Formula, Space group, Case, Functional, "Mean lattice thermal conductivity κ_L at room temperature (BTE, machine learning potential) [W/m·K]", Largest eigenvalue of the κ_l tensor at room temperature (MLIP + BTE) [W/m·K], Boltzmann-transport lattice thermal conductivity κ_l along the poorest-conducting direction at room temperature from a machine-learned force field [W/m·K], "κ_ph anisotropy ratio (max/min, 300 K, MLFF + BTE)", "Isotopically pure mean κ_L at room temperature (MLIP, BTE) [W/m·K]", Average fractional linewidth Γ/ω at room temperature from the phonon BTE with an ML potential [%]
α-NaAlO2, -, temperature: 300, Boltzmann equation in PET-MAD (on a structure that the potential relaxed and DFT didn't), 21.60, 26.30, 12.2, 2.16, 21.60, 1.1
RbCaBr3, Pnma, temperature: 300, "Boltzmann equation in PET-MAD, on a structure that the potential relaxed and DFT didn't", 0.60, 0.64, 0.57, 1.13, 0.61, 7.8
RbSbTeO6, "P312, #149", temperature: 300, "Boltzmann equation in PET-MAD, on a structure that the potential relaxed and DFT didn't", 6.60, 9.24, 1.32, 7.01, 6.71, 1.0